Computed values

CdMg2Te3 [Cc, no. 9], vacant Mg site (Va_Mg), site 4a at 0 0.08 0
functional: r²SCAN+rVV10 with HSE06 band edges
remark: further charges may be stable
zero phonon line (electron capture at charge -1): 1.37 eV
relaxation energy (electron capture at charge -1): 0.35 eV
mean phonon energy (electron capture at charge -1): 21 meV
lower bound on the Huang Rhys factor (electron capture at charge -1): 17.2
classical barrier to nonradiative capture (electron capture at charge -1): 0.74 eV
emission peak if radiative (electron capture at charge -1): 1.02 eV

ordered TlIn0.5Ga0.5I2 [P2/m, no. 10]
functional: r²SCAN+rVV10
field gradient Vzz (In): 0.55 ×10²¹ V/m²
field gradient's asymmetry (In): 0.82
quadrupole coupling size (In): 10.2 MHz
highest NQR line (In): 1.61 MHz
field gradient Vzz (Ga): 0.188 ×10²¹ V/m²
field gradient's asymmetry (Ga): 0.35

MgPd2Ga2 [P4/mbm]
functional: r²SCAN
colour CIELAB (L*): 83
colour CIELAB (a*): -1
colour CIELAB (b*): 0.00
colour CIELAB (C*): 1

glassy Si–Mg–B–O–N (28.4 at.% Si, 10.9 at.% Mg, 2.5 at.% B, 32 at.% O and 26.2 at.% N)
functional: r²SCAN+rVV10
remark: a learned potential made the glass
electronic dielectric constant: 3.06
static dielectric constant: 7.70

Ba4HPS2 [Imma, no. 74]
functional: r²SCAN+rVV10
electrons per atom (filled shells, Ba 5p): 6.0
band centre from the valence band top (filled shells, Ba 5p): -13.19 eV
electrons per atom (filled shells, P 3p): 5.0
band centre from the valence band top (filled shells, P 3p): -0.59 eV
electrons per atom (filled shells, H 1s): 1.6
band centre from the valence band top (filled shells, H 1s): -2.90 eV

Sc6Cu7Zn16 [Fm-3m]
functional: r²SCAN
volume: 15 Å³/atom

Ra2PoF8 [Imm2]
functional: HSE
theoretical least direct gap: 6.65 eV
theoretical band gap with spin-orbit coupling: 5.14 eV
theoretical least direct gap with spin-orbit coupling: 5.20 eV

AlInMnTe4 [I-4, no. 82]
functional: r²SCAN+rVV10
distance to the next valence band of its spin: 0.06 eV

ordered Mg0.5Hg0.5Te [I-42d, no. 122], vacant Hg site (Va_Hg)
functional: r²SCAN+rVV10 with HSE06 band edges
remark: further charges may be stable
emission width at 300 K (electron capture at charge -1): 0.35 eV

GeNi4O8Ti [F-43m, no. 216]
functional: HSE
theoretical least direct gap: 4.18 eV

Al2Cr2MnMo (101) [P4mm, no. 99], CrMn termination above 2 Al and, on the other side, MoCr termination above 2 Al
functional: r²SCAN
mean surface energy: 2.19 J/m²
mean tensile surface stress averaged over directions: 1.2 N/m

C14H20CaO2 [Fdd2]
functional: r²SCAN+rVV10
formation energy: -0.2 eV/atom

GaGe2Na5 [P21/m, no. 11], holes
functional: r²SCAN + SOC
remark: The undoped crystal's own electrons and holes change the coefficient by 10 μV/K or more up to 10¹⁹ per cm³ at 600 K and up to 10²⁰ at 900 K, and the second set's often at heavier doping and lower temperature too. Those values, of which some even have their sign reversed, hang on the gap, and on giving electrons and holes the same relaxation time. r2SCAN usually makes a gap too narrow. HSE06 gives these bands a gap of 0.38 eV
highest power factor over relaxation time (with a coefficient of at least 100 microvolt per K, 300 K): 13 ×10¹⁰ W/(m K² s)

CrFO [Pmn21, no. 31]
functional: r²SCAN+U+rVV10
shear modulus: 76 GPa
Young's modulus: 200 GPa

BaAgGa2Al [I-4m2]
functional: r²SCAN
resistivity times mean free path along worst axis: 17.7 ×10⁻¹⁶ Ω m²

glassy Nb–Si–O (18.5 at.% Nb, 11.8 at.% Si and 69.7 at.% O)
functional: r²SCAN
remark: a learned potential made the glass
static dielectric constant: 12.117

ordered Hf0.5Zr4.5Sn [P4/mmm, no. 123]
functional: r²SCAN
elastic constant (C11): 124 GPa
elastic constant (C12): 87.8 GPa
elastic constant (C13): 86.9 GPa
elastic constant (C33): 131 GPa
elastic constant (C44): 64.5 GPa
elastic constant (C66): 79.4 GPa

As2La2O2PdRh [P-4m2, no. 115]
functional: r²SCAN
bulk modulus: 93 GPa

Ba3Ag3InTe6 [Cmc21]
functional: r²SCAN+rVV10
mean electron effective mass: 0.25 m_e

Na2YNpSe4 [P2/m]
functional: r²SCAN+rVV10
theoretical least direct gap: 0.76 eV
theoretical band gap with spin-orbit coupling: 0.61 eV

CaN6 [Fddd, no. 70]
functional: GGA-PBEsol
lowest optical phonon at the zone centre (negative if imaginary): 64.62 cm⁻¹
mean electronic relative permittivity: 3.224
long-wavelength refractive index (mean over directions): 1.795

2D heterostructure LaOBr/BiITe
functional: HSE06 with r²SCAN's spin-orbit shift
theoretical upper sheet's gap: 5.54 eV

AlCaIn [I4/mmm, no. 139]
functional: r²SCAN
phonon-limited resistivity at 300 K: 25 μΩ cm

Sr2Zn2Sb3 [C2/m], 121Sb Mössbauer spectrum
functional: r²SCAN+rVV10
mean isomer shift against InSb: 0.93 mm/s